crystal; space group; functional; calculated band gap [eV]
trigonal Cd2Al2Se3Te2; P-3m1, #164; LDA (VWN); 0.83